Computed values

compound, symmetry, functional, remark, result
Ag3TeSe2, "P21/m, monoclinic", r2SCAN+rVV10, -, elastic constant C11 51.7 GPa; elastic constant C12 43.3 GPa; elastic constant C13 23.5 GPa; elastic constant C22 84.3 GPa; elastic constant C23 30.5 GPa; elastic constant C33 65.3 GPa
La4Ge2SeS, "P2/m, monoclinic", r2SCAN+rVV10, -, elastic constant C46 19.1 GPa
La2Al3, Cmce, r2SCAN, -, elastic constant C44 35.2 GPa; elastic constant C55 39.8 GPa; elastic constant C66 29.4 GPa
SrNiRuGe2, "I-4m2, tetragonal", r2SCAN, -, elastic constant C11 181 GPa; elastic constant C12 65.4 GPa; elastic constant C13 56.0 GPa; elastic constant C33 81.0 GPa; elastic constant C44 64.8 GPa; elastic constant C66 77.6 GPa
Y3FeAlS7, "P63, hexagonal", r2SCAN and HSE06, -, elastic constant C11 110 GPa; elastic constant C12 41.7 GPa; elastic constant C13 45.5 GPa; elastic constant C33 111 GPa; elastic constant C44 37.6 GPa
Sr2IrAgN, P4/mmm, r2SCAN, -, elastic constant C11 112 GPa; elastic constant C12 21.7 GPa; elastic constant C13 36.1 GPa; elastic constant C33 352 GPa; elastic constant C44 25.4 GPa; elastic constant C66 21.2 GPa
Mn2Ti3Nb(PO4)6, "R3, rhombohedral", r2SCAN+U, -, elastic constant C11 225 GPa; elastic constant C12 107 GPa; elastic constant C13 89.9 GPa; elastic constant C33 176 GPa; elastic constant C44 44.6 GPa; elastic constant C14 -3.3 GPa
Eu2(CN2)Cl2, "C2/m, monoclinic", r2SCAN, -, elastic constant C11 106 GPa; elastic constant C12 34.5 GPa; elastic constant C13 39.4 GPa; elastic constant C22 63.9 GPa; elastic constant C23 33.3 GPa; elastic constant C33 62.4 GPa
Ca2RuIr3Ge4, "P-4m2, tetragonal", r2SCAN, -, elastic constant C11 200 GPa; elastic constant C12 108 GPa; elastic constant C13 123 GPa; elastic constant C33 193 GPa; elastic constant C44 38.3 GPa; elastic constant C66 52.9 GPa
CaMnTi8(PO4)12, "R-3, rhombohedral", r2SCAN+U, -, elastic constant C11 157 GPa; elastic constant C12 26.6 GPa; elastic constant C13 71.7 GPa; elastic constant C33 148 GPa; elastic constant C44 61.5 GPa; elastic constant C14 8.8 GPa
SrCo2(PO4)2, "P-1, triclinic", r2SCAN+U, -, elastic constant C45 -3.8 GPa; elastic constant C46 0.3 GPa; elastic constant C56 -10.7 GPa
Y6P5Te, C2/m, r2SCAN, -, elastic constant C46 19.1 GPa
YAgP2Se6, "P-31c, trigonal", r2SCAN+rVV10, -, elastic constant C11 65.4 GPa; elastic constant C12 30.4 GPa; elastic constant C13 10.6 GPa; elastic constant C33 29.3 GPa; elastic constant C44 10.4 GPa; elastic constant C15 -4.0 GPa
LaGaSe2, Pm, r2SCAN+rVV10, -, elastic constant C11 102 GPa; elastic constant C12 47.4 GPa; elastic constant C13 38.6 GPa; elastic constant C22 103 GPa; elastic constant C23 38.9 GPa; elastic constant C33 138 GPa
BaMg11Au, C2/m, r2SCAN, -, elastic constant C44 39.1 GPa; elastic constant C55 18.2 GPa; elastic constant C66 14.1 GPa; elastic constant C15 -0.7 GPa; elastic constant C25 -8.7 GPa; elastic constant C35 2.5 GPa
C6H5FN2O4, "Pc, monoclinic", r2SCAN+rVV10, elastically unstable, elastic constant C46 -0.7 GPa
Mn4Ni4GeSi3, "Pm, monoclinic", r2SCAN, -, elastic constant C46 1.3 GPa
ordered Mg0.25Zn0.75Al3, "P4/mmm, tetragonal", r2SCAN, -, elastic constant C11 119 GPa; elastic constant C12 70.4 GPa; elastic constant C13 66.0 GPa; elastic constant C33 124 GPa; elastic constant C44 36.6 GPa; elastic constant C66 38.6 GPa
Mo3CoB3, "Cmcm, orthorhombic", r2SCAN, -, elastic constant C44 202 GPa; elastic constant C55 236 GPa; elastic constant C66 232 GPa
Ca3Fe7Si6O24, P1, r2SCAN+U, -, elastic constant C11 248 GPa; elastic constant C12 106 GPa; elastic constant C13 107 GPa; elastic constant C22 252 GPa; elastic constant C23 103 GPa; elastic constant C33 258 GPa
LiWF6, "P-1, triclinic", r2SCAN+U, -, elastic constant C44 21.5 GPa; elastic constant C55 21.9 GPa; elastic constant C66 18.5 GPa; elastic constant C14 -6.9 GPa; elastic constant C15 1.6 GPa; elastic constant C16 -1.2 GPa
Ta9O21(AsO4), I-4, r2SCAN, -, elastic constant C11 325 GPa; elastic constant C12 101 GPa; elastic constant C13 125 GPa; elastic constant C33 369 GPa; elastic constant C44 56.8 GPa; elastic constant C66 147 GPa
Y6Zn2S3, "C2/m, monoclinic", r2SCAN, -, elastic constant C46 17.5 GPa
SrYMnSe4, P21/m, r2SCAN+rVV10, -, elastic constant C11 88.4 GPa; elastic constant C12 34.1 GPa; elastic constant C13 25.1 GPa; elastic constant C22 75.7 GPa; elastic constant C23 30.3 GPa; elastic constant C33 83.8 GPa